Computed values

Compound  Symmetry  Functional  Result
tetragonal Ba3 In4 Sc1  P4/mmm  r2SCAN  ⟨q_Bader⟩(Ba) 1.07 e; ⟨q_Bader⟩(Sc) 1.38 e; ⟨q_Bader⟩(In) -1.15 e
triclinic C7H14Ag2N4S2  P-1  r2SCAN+rVV10  ⟨q_Bader⟩(Ag) 0.56 e; ⟨q_Bader⟩(C) 0.26 e; ⟨q_Bader⟩(N) -1.25 e; ⟨q_Bader⟩(H) 0.12 e; ⟨q_Bader⟩(S) 0.16 e
triclinic C12H32Br2CoO10  P-1  r2SCAN+rVV10  ⟨q_Bader⟩(Co) 1.37 e; ⟨q_Bader⟩(H) 0.19 e; ⟨q_Bader⟩(C) 0.47 e; ⟨q_Bader⟩(O) -1.18 e; ⟨q_Bader⟩(Br) -0.71 e
Td-NbIrTe4  Pmn2_1  r2SCAN+rVV10  ⟨q_Bader⟩(Ir) -0.53 e; ⟨q_Bader⟩(Nb) 1.32 e; ⟨q_Bader⟩(Te) -0.20 e
orthorhombic Br2 Cs3 F1  Cmcm  r2SCAN+rVV10  ⟨q_Bader⟩(Cs) 0.85 e; ⟨q_Bader⟩(Br) -0.83 e; ⟨q_Bader⟩(F) -0.88 e
rhombohedral Ba2 In1 Mg6 Zn1  R-3m  r2SCAN  ⟨q_Bader⟩(Ba) 1.12 e; ⟨q_Bader⟩(Mg) 0.94 e; ⟨q_Bader⟩(Zn) -3.95 e; ⟨q_Bader⟩(In) -3.92 e
orthorhombic Ca1 Hf2 N4 Zn1  Cmcm  r2SCAN  ⟨q_Bader⟩(Ca) 1.51 e; ⟨q_Bader⟩(Zn) 0.94 e; ⟨q_Bader⟩(Hf) 2.39 e; ⟨q_Bader⟩(N) -1.81 e
orthorhombic Cl1 Cu1 F1  Pmmn  r2SCAN+U+rVV10  ⟨q_Bader⟩(Cu) 1.21 e; ⟨q_Bader⟩(Cl) -0.46 e; ⟨q_Bader⟩(F) -0.75 e
monoclinic Cu1 O5 Pu1 Sr1  C2/c  r2SCAN+U  ⟨q_Bader⟩(Sr) 1.66 e; ⟨q_Bader⟩(Cu) 1.16 e; ⟨q_Bader⟩(Pu) 2.65 e; ⟨q_Bader⟩(O) -1.09 e
hexagonal La1 Mn1 O3  P6_3/mmc  r2SCAN+U  ⟨q_Bader⟩(La) 2.17 e; ⟨q_Bader⟩(Mn) 1.75 e; ⟨q_Bader⟩(O) -1.31 e
trigonal C1 La3 O2  P-3m1  r2SCAN  ⟨q_Bader⟩(La) 1.65 e; ⟨q_Bader⟩(C) -2.04 e; ⟨q_Bader⟩(O) -1.45 e
Ca2NpVO6  P21/c  r2SCAN+U  ⟨q_Bader⟩(Ca) 1.60 e; ⟨q_Bader⟩(Np) 2.60 e; ⟨q_Bader⟩(V) 1.99 e; ⟨q_Bader⟩(O) -1.30 e
Ba4Zn3Si5  P-6m2  r2SCAN  ⟨q_Bader⟩(Ba) 1.24 e; ⟨q_Bader⟩(Zn) -0.18 e; ⟨q_Bader⟩(Si) -0.88 e
rhombohedral Mg1 Ni1 O12 P3 Ti1  R3c  r2SCAN+U  ⟨q_Bader⟩(Mg) 1.80 e; ⟨q_Bader⟩(Ni) 1.57 e; ⟨q_Bader⟩(Ti) 2.48 e; ⟨q_Bader⟩(P) 3.90 e; ⟨q_Bader⟩(O) -1.46 e
orthorhombic Li1 N8 Nd1 P4  Pnma  r2SCAN  ⟨q_Bader⟩(Li) 0.88 e; ⟨q_Bader⟩(Nd) 2.20 e; ⟨q_Bader⟩(P) 3.65 e; ⟨q_Bader⟩(N) -2.21 e
monoclinic Ba2 Ce1 S6 Zr1  P2_1/c  r2SCAN+rVV10  ⟨q_Bader⟩(Ba) 1.53 e; ⟨q_Bader⟩(Ce) 1.95 e; ⟨q_Bader⟩(Zr) 2.22 e; ⟨q_Bader⟩(S) -1.21 e
tetragonal B1 Mg1 Pd2 Rh1  P4/mmm  r2SCAN  ⟨q_Bader⟩(Mg) 1.62 e; ⟨q_Bader⟩(Rh) -0.63 e; ⟨q_Bader⟩(Pd) -0.54 e; ⟨q_Bader⟩(B) 0.09 e
monoclinic Ge1 Na5 P3  P2_1/c  r2SCAN  ⟨q_Bader⟩(Na) 0.81 e; ⟨q_Bader⟩(Ge) 0.62 e; ⟨q_Bader⟩(P) -1.56 e
tetragonal Gd1 Ni2 Si2  I4/mmm  r2SCAN  ⟨q_Bader⟩(Gd) 1.59 e; ⟨q_Bader⟩(Ni) -0.58 e; ⟨q_Bader⟩(Si) -0.22 e
VIr6Al5  Immm  r2SCAN  ⟨q_Bader⟩(V) 1.22 e; ⟨q_Bader⟩(Ir) -2.09 e; ⟨q_Bader⟩(Al) 2.27 e
rhombohedral Ni1 O13 Te6  R-3  r2SCAN+U  ⟨q_Bader⟩(Ni) 1.42 e; ⟨q_Bader⟩(Te) 2.43 e; ⟨q_Bader⟩(O) -1.23 e
tetragonal Ir4 La2 Mg1 Sn3  P-4m2  r2SCAN  ⟨q_Bader⟩(La) 1.64 e; ⟨q_Bader⟩(Mg) 1.55 e; ⟨q_Bader⟩(Ir) -1.49 e; ⟨q_Bader⟩(Sn) 0.37 e
Sc2NbCo5Si2  P4/mbm  r2SCAN  ⟨q_Bader⟩(Sc) 1.60 e; ⟨q_Bader⟩(Nb) 1.03 e; ⟨q_Bader⟩(Co) -0.81 e; ⟨q_Bader⟩(Si) -0.09 e
tetragonal Cu12 Y1  I4/mmm  r2SCAN  ⟨q_Bader⟩(Y) 1.78 e; ⟨q_Bader⟩(Cu) -0.15 e
CaPb2Sn3Se6  C2/m  r2SCAN+rVV10  ⟨q_Bader⟩(Ca) 1.49 e; ⟨q_Bader⟩(Pb) 0.91 e; ⟨q_Bader⟩(Sn) 0.96 e; ⟨q_Bader⟩(Se) -1.03 e
monoclinic Ca2 Pd1 Pt2  C2/c  r2SCAN  ⟨q_Bader⟩(Ca) 1.40 e; ⟨q_Bader⟩(Pd) -0.62 e; ⟨q_Bader⟩(Pt) -1.09 e
triclinic As2 Cu1 Fe2 H2 O10  P-1  r2SCAN+U  ⟨q_Bader⟩(Cu) 1.28 e; ⟨q_Bader⟩(Fe) 1.95 e; ⟨q_Bader⟩(H) 0.64 e; ⟨q_Bader⟩(As) 2.84 e; ⟨q_Bader⟩(O) -1.21 e
SrCaPdZn  R3m  r2SCAN+rVV10  ⟨q_Bader⟩(Sr) 1.10 e; ⟨q_Bader⟩(Ca) 0.88 e; ⟨q_Bader⟩(Pd) -1.56 e; ⟨q_Bader⟩(Zn) -0.42 e
monoclinic Ni7 Pd5  C2/m  r2SCAN  ⟨q_Bader⟩(Ni) 0.20 e; ⟨q_Bader⟩(Pd) -0.27 e
monoclinic Pa1 S7 Sn4  Cm  r2SCAN+rVV10  ⟨q_Bader⟩(Pa) 2.31 e; ⟨q_Bader⟩(Sn) 1.16 e; ⟨q_Bader⟩(S) -0.99 e
monoclinic Be1 Br4 In1 Na1  P2_1/m  r2SCAN+rVV10  ⟨q_Bader⟩(Na) 0.89 e; ⟨q_Bader⟩(Be) 1.68 e; ⟨q_Bader⟩(In) 0.78 e; ⟨q_Bader⟩(Br) -0.84 e
rhombohedral As1 Eu2 I1  R-3m  r2SCAN+rVV10  ⟨q_Bader⟩(Eu) 1.36 e; ⟨q_Bader⟩(As) -1.87 e; ⟨q_Bader⟩(I) -0.85 e